Calculated properties

Within MS1, AgHg2InSe2S2 (space group P1) (remark: doubtful: it includes the strain energy of another functional's geometry) is found to have a formation energy from the elements of -0.3 eV/atom.

MgTi$_{4}$Co$_{5}$ (space group P4/mmm) was studied in DFT-r2SCAN, where its formation energy from the elements equals -0.3 eV/atom.

Within DFT-r2SCAN, Sc$_{2}$W$_{3}$Si$_{4}$ (space group Pnma) is found to have a formation energy from the elements of -0.6 eV/atom.

Within DFT-r2SCAN, Na2RhF8 (space group C2/m) is found to have a formation energy from the elements of -2.0 eV/atom.

RbCuZnS2 (space group I-4m2) was studied in r2SCAN+rVV10, where its formation energy from the elements equals -0.9 eV/atom.

Within DFT-r2SCAN, Li$_{2}$Ba$_{2}$PtO$_{6}$ (space group R$\bar{3}$m) is found to have a formation energy from the elements of -1.9 eV/atom.

Within DFT-PBE, calcite-type GaBO3 (space group R-3c) is found to have a formation energy from the elements of -2.1 eV/atom.

Within SevenNet-0 (machine-learned potential), Ti2CoP (space group Amm2) is found to have a formation energy from the elements of -0.9 eV/atom.

Within r2SCAN+U, Nb$_{2}$MoO$_{6}$ (space group P2/c) is found to have a formation energy from the elements of -2.6 eV/atom.

Cd2SnSe4 (space group I-4) was studied in r2SCAN+rVV10, where its formation energy from the elements equals -0.6 eV/atom.

Cs$_{2}$WI$_{2}$Cl$_{4}$ (space group I4/mmm) was studied in r2SCAN+U+rVV10, where its formation energy from the elements equals -1.5 eV/atom.

Nb$_{5}$Si$_{3}$ (space group I4/mcm) was studied in revPBE, where its formation energy from the elements equals -0.7 eV/atom. In experiments on it, the formation enthalpy is -485.3 kJ/mol (298 K).

Within DFT-r2SCAN, TaVB$_{4}$ (space group P6/mmm) is found to have a formation energy from the elements of -0.7 eV/atom.

RhOsSbTeS$_{2}$ (space group P2$_{1}$) was studied in r2SCAN+rVV10, where its formation energy from the elements equals -0.5 eV/atom.

KAgCdS$_{2}$ (space group P2/c) was studied in r2SCAN+rVV10, where its formation energy from the elements equals -0.8 eV/atom.

Sc$_{2}$PtCu (space group Fm$\bar{3}$m) was studied in DFT-r2SCAN, where its formation energy from the elements equals -0.8 eV/atom.

MoHfSe3Te (space group P3m1) was studied in vdW-DF-cx, where its formation energy from the elements equals -0.7 eV/atom.

Within DFT-r2SCAN, DyFe6GaGe5 (space group P-6m2) is found to have a formation energy from the elements of -0.2 eV/atom.

Within r2SCAN+rVV10, C$_{15}$H$_{10}$ClNO$_{4}$S (space group P$\bar{1}$) is found to have a formation energy from the elements of -0.2 eV/atom.

Within DFT-PBEsol, TaNbCo4 (space group F-43m) is found to have a formation energy from the elements of -0.2 eV/atom.

LaPdSb$_{2}$ (space group P4/nmm) was studied in PBEsol+D3(BJ), where its formation energy from the elements equals -0.9 eV/atom.

MgScIn$_{6}$ (space group P4/mmm) was studied in DFT (LDA) (remark: doubtful: it includes the strain energy of another functional's geometry), where its formation energy from the elements equals -0.2 eV/atom.

Within vdW-DF3-opt2, monoclinic CrCl$_{3}$ is found to have a formation energy from the elements of -1.3 eV/atom. When CrCl3 (C2/m) is measured, the formation enthalpy is -570.3 kJ/mol (monoclinic, 298 K).

NaLi$_{2}$Sc$_{4}$Mo$_{5}$Co$_{2}$ (space group P4/mmm) was studied in DFT-r2SCAN, where its formation energy from the elements equals 0.0 eV/atom.